{"formula": "ZnGeSi₂N₄", "sg": "#82", "xc": "PBEsol", "cell volume V (Z = 2) [Å³]": 179.2}
{"formula": "ReSeTe", "sg": "#216", "xc": "PBEsol", "unit cell volume [Å³]": 1051, "number of atoms in the cell": 48}
{"formula": "CuAl2-type RhZr₂", "xc": "PBEsol", "unit cell volume [Å³]": 230.4, "number of atoms in the cell": 12}
{"formula": "In₃MnSr", "sg": "#221", "xc": "SevenNet-l3i5 (machine-learned potential)", "cell volume (5 atoms) [Å³]": 137.5, "volume per atom [Å³]": 27.49}
{"formula": "PdNa₂F₄", "sg": "#14", "xc": "vdW-DF-C09", "unit-cell volume [Å³]": 193.3, "number of atoms in the cell": 14}
{"formula": "ordered CdCl₁.₅Br₀.₅", "sg": "#25", "xc": "rVV10", "volume of the conventional unit cell (6 atoms) [Å³]": 161.4, "volume per atom [Å³]": 26.90}
{"formula": "NaTlO2", "sg": "R-3m", "xc": "r²SCAN", "volume of the conventional unit cell (hexagonal axes, Z = 3) [Å³]": 161.2, "volume per atom [Å³]": 13.43}
{"formula": "V₄NaO₁₀", "sg": "#14", "xc": "r2SCAN+U", "unit-cell volume [Å³]": 640.2, "number of atoms in the cell": 60}
{"formula": "MgCdC₂O₆", "sg": "#163", "xc": "r²SCAN", "conventional cell volume [Å³]": 207.8, "number of formula units Z": 2}
{"formula": "TlAsO3", "sg": "P-31m", "xc": "HSE06", "unit cell volume [Å³]": 212.2, "number of atoms in the cell": 10}
{"formula": "PtRh₅", "sg": "#65", "xc": "r²SCAN", "unit-cell volume (Z = 2) [Å³]": 167.7, "volume per atom [Å³]": 13.98}
{"formula": "Sn₂CdMgO₄", "sg": "#99", "xc": "rev-vdW-DF2", "conventional cell volume [Å³]": 123.4, "number of formula units Z": 1}
{"formula": "CuPt₂W", "sg": "#123", "xc": "r²SCAN", "unit cell volume [Å³]": 57.68, "number of atoms in the cell": 4}
{"formula": "CsBiSc2Se6", "sg": "Cm", "xc": "HSE06+D3", "unit cell volume [Å³]": 535.6, "number of atoms in the cell": 20}
{"formula": "Hg₃RbF₇", "sg": "#12", "xc": "r²SCAN", "unit-cell volume [Å³]": 360.1, "number of formula units Z": 2, "volume per atom [Å³]": 16.37}
{"formula": "Cu₇Cs₂Te₂Se₄", "sg": "#99", "xc": "r²SCAN", "unit cell volume (Z = 1) [Å³]": 337.2, "volume per atom [Å³]": 22.48}